First-principles data

[r²SCAN+rVV10] monoclinic VCr2CoAs3 in C2/m: volume of the unit cell = 423.9 Å³, number of atoms in the cell = 28
[MACE-MPA-0+D3(BJ) (machine-learned potential)] SnSiO4 in Cmmm: volume of the unit cell = 120.6 Å³, number of formula units Z = 2
[r²SCAN+U] rhombohedral ZnMn4O8 in R-3m: volume of the unit cell (hexagonal axes, Z = 3) = 442.3 Å³
[PBEsol] SnGe4Si in C2: volume of the unit cell = 515.1 Å³, number of atoms in the cell = 24
[r²SCAN+rVV10] L12 HfIr3: volume of the unit cell (Z = 1) = 60.94 Å³, volume per atom = 15.24 Å³
[MACE-MPA-0 (machine-learned potential)] orthorhombic Sc2IrAgAl4 in Amm2: volume of the unit cell = 281.6 Å³, number of formula units Z = 2
[r²SCAN] AlCr2O5 in Cmcm: volume of the unit cell (32 atoms) = 329.3 Å³, volume per atom = 10.29 Å³
[GFN1-xTB (tight binding)] hexagonal ordered W0.5Mo0.5S2 in P-6m2 (remark: doubtful: it relaxed to a cell whose proportions differ from the given one's by over 8%): volume of the unit cell = 103.8 Å³, number of atoms in the cell = 6, volume per atom = 17.30 Å³
[EAM (force field)] hexagonal CoNiCu2 in P-6m2: volume of the unit cell (Z = 2) = 92.03 Å³, volume per atom = 11.50 Å³
[optB88-vdW] Ba4SeSH4 in Cmmm: volume of the unit cell (Z = 2) = 483.3 Å³, volume per atom = 24.16 Å³
[r²SCAN] hexagonal CoGa2Al6 in P-62m: volume of the unit cell = 140.8 Å³, number of atoms in the cell = 9
[r²SCAN] orthorhombic WMnP in Pnma: volume of the unit cell (12 atoms) = 150.5 Å³, volume per atom = 12.54 Å³
[r²SCAN+U] trigonal Ba3Bi2FeO9 in P-3m1: volume of the unit cell = 223.9 Å³, number of formula units Z = 1
[rVV10] GeTe in Cmcm: volume of the unit cell (Z = 4) = 256.6 Å³
[r²SCAN] orthorhombic Ba2La2Co4O11 in Pmmm: volume of the unit cell (19 atoms) = 240.9 Å³, volume per atom = 12.68 Å³
[PBEsol] tetragonal germanium in I4/mmm: volume of the unit cell (2 atoms) = 36.91 Å³